When monoclinic SrIrF5 (C2/c) is calculated with r2SCAN, the ΔHf is -2.66 eV/atom.

When rhombohedral MgSnAsSb (R3m) is calculated with HSE06 (remark: doubtful: it includes the strain energy of another functional's geometry), the ΔHf is -0.31 eV/atom.